Computed values

At the DFT (PBE) level, La2Mn2I (P-6m2) shows a cell volume (5 atoms) of 130.7 Å³.